Calculated properties

Compound, Space group, Functional, Remark, Result
KClF6, R-3m, r2SCAN meta-GGA, -, "unit cell volume (hexagonal axes, 24 atoms) 355.3 Å³; volume per atom 14.81 Å³"
Cs4KCuO2Te, P4/mmm, MACE-MPA-0+D3(BJ) (machine-learned potential), -, unit cell volume 318.2 Å³; number of formula units Z 1
ReWS4, No. 160, rev-vdW-DF2, -, unit cell volume (hexagonal axes) 320.8 Å³; number of formula units Z 3; volume per atom 17.82 Å³
Ba2HfVS6, No. 164, DFT (PBEsol), -, unit cell volume (10 atoms) 225.3 Å³
BiHgO2Br, C2/c, r²SCAN+D4, -, unit cell volume (Z = 4) 417.2 Å³; volume per atom 20.86 Å³
MgPbBr4, No. 10, HSE06+D3(BJ), -, unit cell volume 178.5 Å³; number of formula units Z 1
Si2GeSn, No. 6, GFN1-xTB (tight binding), -, unit cell volume 188.3 Å³; number of formula units Z 2
Y2Ir, Pnma, r2SCAN meta-GGA, -, unit cell volume (Z = 4) 293.8 Å³; volume per atom 24.48 Å³
MgCoIn2, No. 136, DFT (PBEsol), -, unit cell volume 308.5 Å³; number of formula units Z 4; volume per atom 19.28 Å³
Na16In2S7, No. 123, r²SCAN+rVV10, -, unit cell volume 582.0 Å³; number of formula units Z 1; volume per atom 23.28 Å³
YTiNO2, No. 24, HSE06 hybrid DFT, -, unit cell volume 227.3 Å³; number of atoms in the cell 20
InBPAs, No. 160, DFT (PBEsol), -, "unit cell volume (hexagonal axes, Z = 3) 213.3 Å³"
SrSb2, No. 11, OFR2, -, unit cell volume 186.5 Å³; number of atoms in the cell 6; volume per atom 31.08 Å³
HfTa2V3C3, No. 156, HSE06 hybrid DFT, -, unit cell volume (Z = 1) 112.8 Å³
Al5GaN2P3As, No. 8, PET-OMat-S+D3(BJ) (machine-learned potential), -, unit cell volume (24 atoms) 403.6 Å³
Mn4GaC2P, No. 187, r2SCAN meta-GGA, -, unit cell volume (Z = 1) 88.08 Å³
marcasite-type FeSe2, No. 58, AM05, doubtful, unit cell volume 95.05 Å³; number of atoms in the cell 6
paraelectric SbSI, Pnma, vdW-DF-cx, -, unit cell volume (Z = 4) 346.1 Å³
V2Rh2ZnIn, No. 99, DFT (PBEsol), -, unit cell volume (Z = 1) 88.96 Å³; volume per atom 14.83 Å³
anatase TiO2, I41/amd, DFT (PBE), -, unit cell volume (Z = 4) 140.2 Å³
cubic CdO2, Pa-3, r2SCAN meta-GGA, -, unit cell volume 150.0 Å³; number of formula units Z 4; volume per atom 12.50 Å³
Na4CaBi2, R-3m, PET-MAD-S 1.6 (machine-learned potential), -, unit cell volume (hexagonal axes) 630.6 Å³; number of formula units Z 3; volume per atom 30.03 Å³
LaPtGe2Sn, I4mm, r2SCAN meta-GGA, -, unit cell volume 221.7 Å³; number of formula units Z 2
Ba2VN3, Cmce, r2SCAN meta-GGA, -, unit cell volume (Z = 8) 886.1 Å³